First-principles data

When rocksalt TaC is calculated with GGA-PBEsol, the incompressibility is 346 GPa. In experiments on TaC (Fm-3m), the bulk modulus is 283 GPa (rock salt, single crystal, from measured single-crystal elastic constants).
When U2O5 [C2/c] is calculated with r²SCAN, the incompressibility is 138 GPa.
When ScCd3 [P63/mmc] is calculated with r²SCAN, the incompressibility is 70 GPa.
We ran r²SCAN on Au2InGe [Pmmn] and found that its incompressibility is 94 GPa.
We ran GGA-PBEsol on SrTiIrAl [F-43m] and found that its incompressibility is 115 GPa.
We ran rVV10 on TaPtS3Se [P3m1] and found that its incompressibility is 47 GPa.